Calculated properties

Compound  Symmetry  Functional  Remark  Result
antifluorite sodium monosulfide  -  LDA  -  unit cell volume (12 atoms) 264.0 Å³
KN<sub>3</sub>O<sub>2</sub>Zr<sub>4</sub>  R-3m  r²SCAN  -  unit cell volume (hexagonal axes, Z = 3) 387.6 Å³
Cl<sub>4</sub>TlV  I4<sub>1</sub>/amd  r2SCAN+U+rVV10  -  unit cell volume 787.9 Å³; number of atoms in the cell 24; volume per atom 32.83 Å³
KBiSe2  R3m  MACE-MPA-0+D3(BJ) (machine-learned potential)  -  unit cell volume (hexagonal axes, Z = 3) 361.1 Å³
As<sub>3</sub>Ca<sub>4</sub>PPd<sub>4</sub>  Fmm2  GGA-PBEsol  -  unit cell volume (48 atoms) 981.2 Å³
HNZr  Cmce  r²SCAN  -  unit cell volume (24 atoms) 317.0 Å³
In<sub>2</sub>Ru  P4/mmm  HSE  -  unit cell volume 62.70 Å³; number of formula units Z 1; volume per atom 20.90 Å³
Cs2PtI6  Fm-3m  optB88-vdW  -  unit cell volume (Z = 4) 1418 Å³
Sc4Ag2O  I4/mmm  r²SCAN  -  unit cell volume (Z = 2) 263.8 Å³; volume per atom 18.84 Å³
CrK<sub>2</sub>Se<sub>2</sub>  Ibam  GGA-PBEsol  not the ground state  unit cell volume (20 atoms) 585.9 Å³; volume per atom 29.30 Å³
C<sub>2</sub>N<sub>4</sub>Ti<sub>3</sub>V<sub>3</sub>  C2/m  r²SCAN  -  unit cell volume (24 atoms) 222.9 Å³
AlInK<sub>2</sub>O<sub>4</sub>  P2/m  SevenNet-0 (machine-learned potential)  -  unit cell volume 106.6 Å³; number of atoms in the cell 8; volume per atom 13.32 Å³
CdPb<sub>6</sub>SnTe<sub>8</sub>  P2/m  r²SCAN  -  unit cell volume (16 atoms) 538.9 Å³
FeNiO<sub>6</sub>Ti<sub>2</sub>  R3  BEEF-vdW  doubtful: the cell isn't fully relaxed  unit cell volume (hexagonal axes) 317.0 Å³; number of formula units Z 3
RbRhTe2  P63/mmc  r2SCAN+rVV10  -  unit cell volume 233.7 Å³; number of atoms in the cell 8
A15 SnZr<sub>3</sub>  -  SevenNet-l3i5 (machine-learned potential)  -  unit cell volume 180.4 Å³; number of formula units Z 2; volume per atom 22.55 Å³